Simulation summary

Na2UO2(BO3) [Cmcm] by r2SCAN+U -> average QTAIM charge of Na 0.89 e, average QTAIM charge of U 2.84 e, average QTAIM charge of B 2.41 e, average QTAIM charge of O -1.41 e
Ba2Mg12Sn7 [P-3] by r2SCAN -> average QTAIM charge of Ba 1.25 e, average QTAIM charge of Mg 1.47 e, average QTAIM charge of Sn -2.88 e
Ca₄Rh₃C₅ [C2/m, No. 12] by r2SCAN -> average QTAIM charge of Ca 1.46 e, average QTAIM charge of Rh -0.46 e, average QTAIM charge of C -0.89 e
BaMn2Fe4O11 [Cc] by r2SCAN+U -> average QTAIM charge of Ba 1.61 e, average QTAIM charge of Mn 2.00 e, average QTAIM charge of Fe 1.90 e, average QTAIM charge of O -1.20 e
Ca2AgSn8 [P4/mmm] by r2SCAN -> average QTAIM charge of Ca 1.34 e, average QTAIM charge of Ag -0.31 e, average QTAIM charge of Sn -0.30 e
Ta₄Nb₃Co₆ [R3̄m, No. 166] by r2SCAN -> average QTAIM charge of Ta 0.71 e, average QTAIM charge of Nb 0.60 e, average QTAIM charge of Co -0.77 e
Rh5SnAs [P4/mmm] by r2SCAN -> average QTAIM charge of Rh -0.21 e, average QTAIM charge of Sn 0.92 e, average QTAIM charge of As 0.13 e
Sr₃RhIn₃Sn₂ [P6̄2m, No. 189] by r2SCAN -> average QTAIM charge of Sr 1.32 e, average QTAIM charge of Rh -1.15 e, average QTAIM charge of In -0.12 e, average QTAIM charge of Sn -1.24 e